Computed values

With HSE06 hybrid DFT, we obtain for LuNbSe4 (C2/c, No. 15) (+1% biaxial strain in the (001) plane) a theoretical smallest valence-to-conduction band gap at the same k-point of 0.737 eV.

Calculations on Hf5TiC6 (C2/m, No. 12) with r2SCAN meta-GGA yield a D(EF) of 0.12 per eV per atom.

With HSE06 hybrid DFT, we obtain for Ba7Cu8PtSi16O48 (P1) (remark: the magnetic order is undecided) a net magnetization of 0.0 Bohr magnetons per atom.

With r²SCAN+D3(BJ), we obtain for Ba3AsBr3 (Pm-3m, No. 221) (on the lattice of Sr3AsBr3) (remark: doubtful) an average electronic part of the relative permittivity of 5.831 and a long-wavelength refractive index n∞ averaged over polarisation directions of 2.415.

With PBEsol+SOC, we obtain for MnSiN2 (R-3m, No. 166) (remark: not the ground state) a net magnetization of 0.0 Bohr magnetons per atom.

With r²SCAN+rVV10, we obtain for BaZn3Sb3 (P63/m, No. 176) a Ba 5d PDOS at EF (states/eV/Ba atom) of 0.15, a Zn 3d PDOS at EF (states/eV/Zn atom) of 0.020, a Sb 5s PDOS at EF (states/eV/Sb atom) of 0.009 and a Sb 5p PDOS at EF (states/eV/Sb atom) of 0.72.

Calculations on Hf3Mn3Ge2Si (P-62m) with r2SCAN meta-GGA yield a D(EF) of 0.36 per eV per atom.

With r2SCAN meta-GGA, we obtain for W2RuIr5 (Amm2) an imaginary dielectric function ε2 (interband only) at 3 eV of 37 and an imaginary dielectric function ε2 (interband only) at 5 eV of 14.